## InSe (dopant: Mg, doping density: 10^17.2/cm³, growth: 650 °C at anion share 0.7)
VASP (PBEsol with hybrid band edges) results
log10 of the hole concentration in cm⁻³: 0.7613

## BP (dopant: Be, doping density: 10^18.5/cm³, growth: 1100 °C at anion share 1)
VASP (PBEsol) results
log10 of the hole concentration in cm⁻³: 18.28
acceptor level measured from the valence-band edge: 0.0710 eV
log₁₀(solubility/cm⁻³): 18.76
dopant supersaturation: -0.0855 eV

## ZnTe, doped with 10^16.55 cm⁻³ Na, grown at 450 °C with anion share 1
VASP (PBEsol) results
log10 of the hole concentration in cm⁻³: 17.80
acceptor level measured from the valence-band edge: 0.0447 eV

## 10^18.6 cm⁻³ Li-doped CuAlS$_2$ from growth at 450 °C, Cu share 0.5 and anion share 0.8
VASP (PBEsol with hybrid band edges) results
log10 of the hole concentration in cm⁻³: 15.17
common logarithm of the compensating charge per cubic centimetre: 15.44
dopant supersaturation: -0.613 eV

## BAs with a BP content of 25% and silicon doping of 10^17.44 cm⁻³, for a growth temperature of 900 °C and an anion share of 0
Our DFT code (r²SCAN) results
log10 of the hole concentration in cm⁻³: 17.35
acceptor level measured from the valence-band edge: 0.0530 eV
dopant supersaturation: -0.602 eV

## SnS, doped with 10^18 cm⁻³ Na, grown at 300 °C with anion share 1 and 10^−2 bar of hydrogen, annealed at 250 °C
VASP (PBEsol with hybrid band edges) results
remark: hydrogen from H2 or its compound with the anion, whichever gives it the lower chemical potential
log10 of the hole concentration in cm⁻³: 18.38
dopant supersaturation: -0.364 eV

## ZnSe, doped with 10^16.5 cm⁻³ N, grown at 1000 °C with anion share 0.31
VASP (PBEsol) results
log10 of the hole concentration in cm⁻³: 16.53
acceptor level measured from the valence-band edge: 0.0820 eV
common logarithm of the compensating charge per cubic centimetre: 13.8
dopant supersaturation: -0.487 eV

## Si, doped with 10^20 cm⁻³ Ga and 10^16 cm⁻³ Sb, grown at 1200 °C with 10^−1 bar of hydrogen, annealed at 300 °C
Our DFT code (r²SCAN) results
log10 of the hole concentration in cm⁻³: 20.00
log₁₀(solubility/cm⁻³): 20.51
dopant supersaturation: -0.274 eV

## GaP doped to 10^17.2 cm⁻³ with zinc, grown at 900 °C in 10^−2 bar of hydrogen with the anion chemical potential a fraction 0.6 of the way from the anion-poor to the anion-rich limit, and subsequently annealed at 500 °C
Our DFT code (r²SCAN) results
log10 of the hole concentration in cm⁻³: 17.16
acceptor level measured from the valence-band edge: 0.0431 eV
dopant supersaturation: -1.35 eV

## CuGaO2, doped with 10^20.4 cm⁻³ Mg, grown at 1100 °C with anion share 0.75 and copper share 1
Our DFT code (r²SCAN) results
log10 of the hole concentration in cm⁻³: 20.21
dopant supersaturation: -0.641 eV

## germanium containing 10^20.1 gallium atoms per cm³ and grown at 650 °C
HSE (25% exact exchange in Si, 33% in Ge) defect energies with mass action results
log10 of the hole concentration in cm⁻³: 20.10
log₁₀(solubility/cm⁻³): 20.51
dopant supersaturation: -0.252 eV

## BAs (dopant: Be, doping density: 10^18.8/cm³, growth: 900 °C at anion share 1)
HSE (25% exact exchange, 33% in cubic BN) defect energies in mass action results
log10 of the hole concentration in cm⁻³: 18.80
dopant supersaturation: -0.0803 eV